HSE predicts that monoclinic UCe₂K₂S₆ [C2/m, monoclinic] has a calculated smallest valence-to-conduction band separation at the same k-point of 2.85 eV.
SevenNet-l3i5 (machine-learned potential) gives scheelite-type ScVO4 [I41/a] (+1% biaxial strain in the (001) plane) an E(ε) − E(0) of 1.999 meV/atom and a mean biaxial stress (tension positive) of 2.889 GPa.
r²SCAN gives Ir2TaSi [Cmcm] an Im ε_inter at ħω = 3 eV of 22 and an Im ε_inter at ħω = 5 eV of 10.
r²SCAN+rVV10 predicts that orthorhombic In₄HgSe₃ [Pmn2₁, orthorhombic] has a Fermi-level density of states g(EF) in the presence of SOC of 0.009 per eV per atom.